According to r²SCAN+rVV10, Mo3Te2Se4 in P3m1 (remark: without LO-TO splitting) has a maximum zone-center phonon frequency (no LO-TO splitting) of 347 cm-1.

At the r²SCAN+U level, CuMgO2 in I41/amd shows a hull distance of 31 meV atom⁻¹ and a mass per unit volume of 5.15 g/cm^3.

According to GFN1-xTB (tight binding), ordered Si0.5Ge0.125Sn0.375 in Pmm2, No. 25 (+1.6% biaxial (010) strain at constant perpendicular cell length) has a lowest ω_opt(Γ) (< 0 if imaginary) of 51.04 cm-1.

At the r2SCAN level, YCu3O2(SeO3)2Cl in Pmmn, No. 59 shows a highest phonon frequency ω_max of 825 cm-1, a highest LO phonon frequency at Γ of 825 cm-1, a DOS-weighted average phonon frequency ωav of 332 cm-1, a Debye temperature from the mean phonon frequency of 637 K, a maximum phonon gap of 58 cm-1 and a ZPVE of 61.8 meV atom⁻¹.